Sr3LaAlNb4SiO14 (P21) by r2SCAN → magnetic moment 0.00 μB per formula unit
MnRu4Ge3 (I4/mmm) by vdW-DF-C09 → magnetic moment 0.00 μB per formula unit
manganese monochloride (Pm-3m) by r²SCANh → magnetic moment 0.00 μB per formula unit
Li2BaPbF6 (I4mm) by PBEsol → magnetic moment 0.00 μB per formula unit
GdB2O4(OH) (P21) by r2SCAN → magnetic moment 0.00 μB per formula unit
RbPb4CuTe5 (I-4) by r2SCAN → magnetic moment 0.00 μB per formula unit
PdSeI (P42/mmc) by r²SCAN+rVV10 → magnetic moment 0.00 μB per formula unit
Ti6Fe5Ru (Immm) by r2SCAN → magnetic moment 0.00 μB per formula unit